Computed values

DFT-r2SCAN run on NbBaO3 (P63/mmc, no. 194) finished: contrast of the reflectance between polarisations at 633 nm = 23 points, mean ε2 of the transitions between bands from 800 to 2500 nm = 11.4, mean absorption of a small sphere in water from 700 to 1350 nm = 20.3 μm² per μm³, mean absorption of a small sphere in water from 400 to 700 nm = 10.7 μm² per μm³